DFT results

Task: estimate the DFT-r2SCAN result for LiBaLuO$_{3}$ (Cmcm).
Answer: electrons per atom (filled shells, Ba 5p) 5.9, band centre from the valence band top (filled shells, Ba 5p) -11.11 eV, electrons per atom (filled shells, Lu 5d) 1.3, band centre from the valence band top (filled shells, Lu 5d) -2.27 eV, electrons per atom (filled shells, Lu 4f) 14 and band centre from the valence band top (filled shells, Lu 4f) -1.70 eV

Task: estimate the r²SCAN+U+rVV10 result for TlMnPdCl$_{6}$ (P1).
Answer: electrons per atom (filled shells, Tl 6s) 2.0, band centre from the valence band top (filled shells, Tl 6s) -3.31 eV, electrons per atom (filled shells, Tl 6p) 0.7, electrons per atom (filled shells, Mn 3d) 5.1, band centre from the valence band top (filled shells, Mn 3d) -4.10 eV and electrons per atom (filled shells, Pd 4d) 8.8

Task: estimate the DFT-r2SCAN result for SrIn$_{2}$Sn$_{3}$ (C2/c).
Answer: electrons per atom (filled shells, Sn 5p) 2.6 and band centre from the Fermi level (filled shells, Sn 5p) -2.70 eV

Task: estimate the r²SCAN+rVV10 result for Ag2PbHgCl6 (R3).
Answer: electrons per atom (filled shells, Ag 4d) 9.9, band centre from the valence band top (filled shells, Ag 4d) -1.88 eV, electrons per atom (filled shells, Pb 6s) 2.0, band centre from the valence band top (filled shells, Pb 6s) -6.78 eV, electrons per atom (filled shells, Pb 6p) 1.2 and electrons per atom (filled shells, Hg 5d) 10

Task: estimate the r²SCAN+rVV10 result for KAgCmTe$_{3}$ (Cmcm).
Answer: electrons per atom (filled shells, K 3p) 6.0, band centre from the Fermi level (filled shells, K 3p) -13.66 eV, electrons per atom (filled shells, Ag 4d) 9.8, band centre from the Fermi level (filled shells, Ag 4d) -4.03 eV, electrons per atom (filled shells, Cm 6d) 2.1 and electrons per atom (filled shells, Cm 5f) 7.1

Task: estimate the r²SCAN+rVV10 result for C$_{6}$H$_{20}$I$_{4}$N$_{2}$O$_{2}$Pb (P2$_{1}$/c).
Answer: electrons per atom (filled shells, I 5p) 5.5 and band centre from the valence band top (filled shells, I 5p) -1.23 eV

Task: estimate the r²SCAN+U result for RaNiCm$_{2}$O$_{5}$ (Immm).
Answer: electrons per atom (filled shells, O 2p) 5.0 and band centre from the valence band top (filled shells, O 2p) -2.56 eV

Task: estimate the DFT-r2SCAN result for Ag2Zn5Ga5 (C2/m).
Answer: electrons per atom (filled shells, Ag 4d) 9.8, band centre from the Fermi level (filled shells, Ag 4d) -5.40 eV, electrons per atom (filled shells, Zn 3d) 10, band centre from the Fermi level (filled shells, Zn 3d) -7.86 eV, electrons per atom (filled shells, Ga 4s) 1.4 and band centre from the Fermi level (filled shells, Ga 4s) -5.93 eV

Q: What does DFT-r2SCAN give for YAgGa (P$\bar{6}$2m)?
A: The electrons per atom (filled shells, Ga 4p) is 2.6 and the band centre from the Fermi level (filled shells, Ga 4p) is -1.92 eV.

Task: estimate the DFT-r2SCAN result for Mg6Zn6In (Immm).
Answer: electrons per atom (filled shells, Zn 3d) 10, band centre from the Fermi level (filled shells, Zn 3d) -7.79 eV, electrons per atom (filled shells, In 5s) 1.8, band centre from the Fermi level (filled shells, In 5s) -5.35 eV, electrons per atom (filled shells, In 5p) 3.2 and band centre from the Fermi level (filled shells, In 5p) -2.88 eV

Q: What does DFT-r2SCAN give for ScRu$_{3}$Ga$_{4}$ (Pmma)?
A: The electrons per atom (filled shells, Sc 3d) is 1.9, the band centre from the Fermi level (filled shells, Sc 3d) is -2.57 eV, the electrons per atom (filled shells, Ru 4d) is 7.5, the band centre from the Fermi level (filled shells, Ru 4d) is -2.38 eV, the electrons per atom (filled shells, Ga 4s) is 1.0 and the band centre from the Fermi level (filled shells, Ga 4s) is -7.53 eV.

Q: What does DFT-r2SCAN give for PtZnSn (Pnma)?
A: The electrons per atom (filled shells, Pt 5d) is 9.2, the band centre from the Fermi level (filled shells, Pt 5d) is -3.76 eV, the electrons per atom (filled shells, Zn 3d) is 10, the band centre from the Fermi level (filled shells, Zn 3d) is -7.34 eV, the electrons per atom (filled shells, Sn 5s) is 1.5 and the band centre from the Fermi level (filled shells, Sn 5s) is -7.73 eV.

Q: What does DFT-r2SCAN give for LaSc$_{2}$Zr (Pmmm)?
A: The electrons per atom (filled shells, Zr 4d) is 3.2 and the band centre from the Fermi level (filled shells, Zr 4d) is -1.01 eV.

Q: What does r²SCAN+U give for Rb$_{2}$Cu(H$_{2}$P$_{2}$O$_{7}$)$_{2}$·2H$_{2}$O (P$\bar{1}$)?
A: The electrons per atom (filled shells, Rb 4p) is 6.0, the band centre from the valence band top (filled shells, Rb 4p) is -8.40 eV, the electrons per atom (filled shells, Cu 3d) is 9.1, the band centre from the valence band top (filled shells, Cu 3d) is -2.86 eV, the electrons per atom (filled shells, H 1s) is 0.4 and the band centre from the valence band top (filled shells, H 1s) is -7.16 eV.

Q: What does DFT-r2SCAN give for Nb$_{2}$NiB$_{3}$ (Fmmm)?
A: The electrons per atom (filled shells, Nb 4d) is 4.1, the band centre from the Fermi level (filled shells, Nb 4d) is -3.17 eV, the electrons per atom (filled shells, Ni 3d) is 8.7, the band centre from the Fermi level (filled shells, Ni 3d) is -2.90 eV, the electrons per atom (filled shells, B 2p) is 2.6 and the band centre from the Fermi level (filled shells, B 2p) is -4.37 eV.

Task: estimate the DFT-r2SCAN result for Li2HfZrO2N2 (P4/mmm).
Answer: electrons per atom (filled shells, Hf 5d) 1.9, band centre from the valence band top (filled shells, Hf 5d) -3.08 eV, electrons per atom (filled shells, Zr 4d) 2.0, band centre from the valence band top (filled shells, Zr 4d) -3.10 eV, electrons per atom (filled shells, O 2p) 5.1 and band centre from the valence band top (filled shells, O 2p) -2.58 eV

Q: What does DFT-r2SCAN give for Sc$_{2}$WMoC$_{3}$ (Cm)?
A: The electrons per atom (filled shells, Sc 3d) is 1.8, the band centre from the Fermi level (filled shells, Sc 3d) is -2.75 eV, the electrons per atom (filled shells, W 5d) is 4.7, the band centre from the Fermi level (filled shells, W 5d) is -3.60 eV, the electrons per atom (filled shells, Mo 4d) is 5.0 and the band centre from the Fermi level (filled shells, Mo 4d) is -3.32 eV.

Task: estimate the DFT-r2SCAN result for GaTa$_{2}$V$_{2}$Se$_{8}$ (Imm2).
Answer: electrons per atom (filled shells, Se 4p) 4.5 and band centre from the valence band top (filled shells, Se 4p) -3.34 eV

Task: estimate the DFT-r2SCAN result for La$_{2}$ZnGa$_{7}$ (P$\bar{4}$m2).
Answer: electrons per atom (filled shells, La 5d) 2.1, band centre from the Fermi level (filled shells, La 5d) -2.92 eV, electrons per atom (filled shells, La 4f) 0.2, band centre from the Fermi level (filled shells, La 4f) -1.53 eV, electrons per atom (filled shells, Zn 3d) 9.9 and band centre from the Fermi level (filled shells, Zn 3d) -7.88 eV

Task: estimate the DFT-r2SCAN result for Li$_{2}$PbSiSe$_{4}$ (Cm).
Answer: electrons per atom (filled shells, Pb 6s) 1.9, band centre from the valence band top (filled shells, Pb 6s) -7.39 eV, electrons per atom (filled shells, Pb 6p) 1.5, electrons per atom (filled shells, Si 3p) 2.3, electrons per atom (filled shells, Se 4p) 4.8 and band centre from the valence band top (filled shells, Se 4p) -2.05 eV

Q: What does DFT-r2SCAN give for Y3ScZn2 (Pmc21)?
A: The electrons per atom (filled shells, Y 4d) is 2.4, the band centre from the Fermi level (filled shells, Y 4d) is -1.39 eV, the electrons per atom (filled shells, Sc 3d) is 1.8, the band centre from the Fermi level (filled shells, Sc 3d) is -1.05 eV, the electrons per atom (filled shells, Zn 3d) is 9.9 and the band centre from the Fermi level (filled shells, Zn 3d) is -7.13 eV.

Q: What does DFT-r2SCAN give for FeCo$_{3}$Ga$_{2}$ (P$\bar{3}$m1)?
A: The electrons per atom (filled shells, Fe 3d) is 6.6, the band centre from the Fermi level (filled shells, Fe 3d) is -3.22 eV, the electrons per atom (filled shells, Co 3d) is 7.9, the band centre from the Fermi level (filled shells, Co 3d) is -1.99 eV, the electrons per atom (filled shells, Ga 4s) is 1.2 and the band centre from the Fermi level (filled shells, Ga 4s) is -7.68 eV.